According to r²SCAN, orthorhombic Co3Rh2 in Immm has a cell volume V of 123.9 Å³ and a number of atoms in the cell of 10.